Computed values

r²SCAN predicts that SrTcO₃ (Cmc2₁) has a formation energy per atom of -2.42 eV per atom.
r²SCAN gives NaTl (Fd-3m) a formation energy per atom of -0.17 eV per atom. As measured, NaTl (Fd-3m) has a formation enthalpy of -33.08 kJ/mol (298 K).
PET-OMat-S (machine-learned potential) gives MgCu₂HfTe₄ (I4̄2m) a formation energy per atom of -0.42 eV per atom.
r2SCAN+U+rVV10 predicts that GeTaMoO₆ (P4₂nm) has a formation energy per atom of -2.44 eV per atom.